With r²SCAN+rVV10, we obtain for GeO2 (P4_12_12) a shear modulus of elasticity of 26 GPa and a Young's modulus (Y) of 56 GPa. Experiment gives GeO2 (amorphous) a shear modulus of 18.7 GPa (glass, listed for glass transition range). Experiment gives GeO2 (amorphous, vitreous) a Young's modulus of 45 GPa (77 K).

With DFT-r2SCAN, we obtain for B20 CoGe (P213) a shear modulus of elasticity of 86 GPa and a Young's modulus (Y) of 221 GPa.

Calculations on NaB3C (P4/mbm) with DFT-r2SCAN yield a shear modulus of elasticity of 113.1 GPa and a Young's modulus (Y) of 275 GPa.

Calculations on EuCuAs (P63/mmc) with r²SCAN+rVV10 yield a shear modulus of elasticity of 50.2 GPa and a Young's modulus (Y) of 123 GPa.